Computed values

We ran MACE-MPA-0 (machine-learned potential) on PbSn₂S₂Se in Cmcm, no. 63 and found that its volume of the conventional unit cell (24 atoms) is 642.8 Å³.